Calculated properties

InPt4Cd3 (No. 139) was studied in PET-OMAD-S (machine-learned potential), where its volume of the conventional unit cell (Z = 2) equals 268.7 Å³.

ordered Zr0.5Ti0.5Si (No. 26) was studied in PET-MAD-S 1.6 (machine-learned potential), where its unit cell volume equals 130.9 Å³ and its number of atoms in the cell equals 8.

Within DFT (r2SCAN), HgMg2Te3 (No. 43) is found to have a unit-cell volume of 3295 Å³ and a number of formula units Z of 16.

Within EAM (force field), Ag4Au4Al (Cm) is found to have a volume of the unit cell of 302.0 Å³ and a number of formula units Z of 2.

Pt3Ti2 (No. 12) was studied in EAM (force field), where its unit-cell volume (10 atoms) equals 157.9 Å³.

Cu2SrSb2 (No. 164) was studied in DFT (PBEsol), where its unit cell volume (Z = 1) equals 119.6 Å³.

IrCr2B2 (No. 58) was studied in DFT (r2SCAN), where its unit cell volume equals 203.8 Å³ and its number of formula units Z equals 4.

Within DFT (PBE), Ca5As3H (No. 193) is found to have a volume of the conventional unit cell (18 atoms) of 417.0 Å³.